Calculated properties

Compound, Space group, Theory, Result
monoclinic Ba5Hg2Sb4O2, C2/m, r2SCAN+rVV10, mean Bader charge (Ba) 1.36 e; mean Bader charge (Hg) -0.30 e; mean Bader charge (Sb) -0.83 e; mean Bader charge (O) -1.45 e
tetragonal Ba4As2Te, I4_1/amd, r2SCAN+rVV10, mean Bader charge (Ba) 1.30 e; mean Bader charge (As) -1.86 e; mean Bader charge (Te) -1.48 e
tetragonal V3FePt12, P4/mmm, r²SCAN, mean Bader charge (V) 1.41 e; mean Bader charge (Fe) 1.04 e; mean Bader charge (Pt) -0.44 e
CaPd2GaSi, P4/nmm, r²SCAN, mean Bader charge (Ca) 1.44 e; mean Bader charge (Pd) -0.99 e; mean Bader charge (Ga) 0.20 e; mean Bader charge (Si) 0.35 e